We ran TASK on C8H12S4 [P-1] (at 1.5 GPa) (remark: doubtful) and found that its m_h* (harmonic average over directions) is 2.232 m₀. We ran TM on CO2 [Pa-3] (remark: doubtful: it includes the strain energy of another functional's geometry) and found that its formation energy from the elements is -1.31 eV per atom. When RhPtCuZn [F4̄3m] is calculated with r²SCAN, the ε″ (interband, 0.5 eV) is 39, the ε″ (interband, 0.75 eV) is 29, the ε″ (interband, 1 eV) is 22, the ε″ (interband, 1.25 eV) is 22, the ε″ (interband, 1.5 eV) is 23 and the ε″ (interband, 2 eV) is 20. We ran r2SCAN+rVV10 on hexagonal Ti₂GaC(0001) on hexagonal MoS₂(0001), fit 2 (remark: this method failed a lab check: work of separation) and found that its ideal work of separation (W_sep) is 2.18 J m⁻². We ran linear response in PBEsol on TmZr₂Sn [Cmcm] and found that its electron-phonon coupling constant λ is 0.26. When CaMnRuSi₂ [I4̄m2] (spins 120° spiral) is calculated with HSE06 (remark: doubtful), the ΔE vs. the calculation with initially parallel spins is 177.9 meV per Mn atom. When Co₃FeS₄ [P4̄3m] is calculated with r²SCAN, the cobalt site moment is 1.84 Bohr magnetons and the iron site moment is -2.89 Bohr magnetons. When Ta₄Ru₅Ag [C2/m] is calculated with PBEsol (remark: without LO-TO splitting), the top zone-centre optical mode is 238 1/cm. We ran r2SCAN+U on Sr₃YCoO₆ [R3̄c] and found that its O c-axis RMS displacement at 298 K is 0.071 Å and its root-mean-square displacement of oxygen perpendicular to the c axis at 298 K is 0.079 Å. We ran r²SCAN on URh₂Ge₂ [P4/nmm] (remark: not the ground state; doubtful) and found that its formation energy from the elements is -0.68 eV per atom. When La2Pt4InGe3 [P-4m2] is calculated with r²SCAN, the N(E_F) including spin-orbit coupling is 0.53 per eV per atom. We ran r2SCAN+rVV10 on BaP4Te2 [Pnma] (at 600 K) and found that its κ_L,a is 0.51 W/(m·K), its lattice thermal conductivity κ_l in the b direction is 2.4 W/(m·K) and its κ_ph ∥ c is 0.47 W/(m·K). We ran r2SCAN+U on rock-salt MnO [Fm-3m] and found that its occupation n_3d per Mn atom is 5.2, its VBM-referenced center of mass of the occupied Mn 3d partial DOS is -2.55 eV, its occupation n_2p per O atom is 5.3 and its VBM-referenced center of mass of the occupied O 2p partial DOS is -3.73 eV. When wurtzite GaAs is calculated with PBEsol, the elastic stiffness coefficient c44 is 34.58 GPa, the ν_VRH is 0.244, the polycrystalline P-wave velocity is 4.874 km s⁻¹, the transverse sound velocity v_t of the polycrystalline aggregate is 2.835 km s⁻¹ and the Θ_D (elastic) is 330.8 K. Experiment gives GaAs (F-43m) a Poisson's ratio of 0.24, a longitudinal speed of sound of 5150 m/s and a transverse speed of sound of 3.35 km/s (300 K). Experiment gives GaAs (zincblende, F-43m) a Debye temperature of 344 K (300 K). We ran HSE06 on antimony substituting for tin paired with indium substituting for tin in rutile SnO₂ [P4₂/mnm] and found that its total magnetization for charge state q = +1 is 1 Bohr magnetons and its total magnetization for charge state q = 0 is 0 Bohr magnetons. We ran r2SCAN+rVV10 on Pt₃AlO₈ [R3̄m] and found that its λ_dip (reflectance) is 670 nm and its reflectivity at the bottom of the spectral dip is 15 %.